Computed values

yttrium rhodium silicide (Y2Rh2Si) (space group C2/c, #15), (11-1) slab by DFT-r2SCAN (remark: on (11−1), next to Rh and Y) => CH4 dissociated-state energy with the fragments next to each other (r2SCAN meta-GGA) -0.36 eV